First-principles data

Calculations on N on O's site next to N on O's site in hexagonal La2O3 (P-3m1) with HSE06 hybrid DFT (remark: the host may rearrange around N_O–N_O(+8); N_O–N_O(+8) may not be converged; a level of N_O–N_O may be missing; shallow levels aren't counted) yield a most positive stable charge state of 8 e.

Calculations on F on O's site next to a vacancy of O in wurtzite BeO (P63mc) with HSE06 hybrid DFT (remark: shallow levels aren't counted) yield a most positive stable charge state of 3 e.

Calculations on hafnium replacing silicon neighboring copper at an interstitial site in alpha-quartz SiO₂ (P3₂21, trigonal) with HSE06 hybrid DFT (remark: shallow levels aren't counted) yield a most positive stable charge state of 2 e.

With HSE06 hybrid DFT, we obtain for Zr on In's site next to interstitial F in bixbyite In2O3 (Ia-3) (remark: shallow levels aren't counted) a most positive stable charge state of 1 e and a min. stable charge state of 0 e.

With HSE06 hybrid DFT, we obtain for silicon replacing zirconium neighboring a zirconium vacancy defect in monoclinic ZrO₂ (P2₁/c, monoclinic) (remark: the host may rearrange around Si_Zr–v_Zr(0); shallow levels aren't counted) a most positive stable charge state of 0 e.

With HSE06 hybrid DFT, we obtain for magnesium replacing hafnium neighboring tantalum replacing hafnium in monoclinic HfO₂ (P2₁/c, monoclinic) (remark: the host may rearrange around Mg_Hf–Ta_Hf(+1); shallow levels aren't counted) a most positive stable charge state of 1 e.

Calculations on nitrogen replacing sulfur neighboring titanium replacing molybdenum in 2H-MoS₂ (P6₃/mmc, hexagonal) with HSE06 hybrid DFT (remark: shallow levels aren't counted) yield a most positive stable charge state of -1 e and a min. stable charge state of -2 e.

Calculations on interstitial H in 3C-SiC (F-43m) with HSE06 hybrid DFT (remark: shallow levels aren't counted) yield a most positive stable charge state of 1 e and a min. stable charge state of -1 e.